First-principles data

FeTaTe3 (P21/m) | r²SCAN+rVV10 | C44 28.5 GPa | C55 20.5 GPa | C66 15.7 GPa | C15 -4.7 GPa | C25 -1.9 GPa | C35 -21.6 GPa
BaCuAgSn2 (I-4m2) | r²SCAN | Ba 5d PDOS at EF (states/eV/Ba atom) 0.41 | Cu 3d PDOS at EF (states/eV/Cu atom) 0.12 | Ag 4d PDOS at EF (states/eV/Ag atom) 0.067 | Sn 5s PDOS at EF (states/eV/Sn atom) 0.042 | Sn 5p PDOS at EF (states/eV/Sn atom) 0.50